{"compound": "titanium nitride TiN", "system": "+2.4% uniaxial deformation along [111]", "experiment": "unstrained TiN (rock-salt (B1), Fm-3m): band gap = 0 eV (a metal, no gap)", "method": "r2SCAN", "computed energy band gap [eV]": 0.0}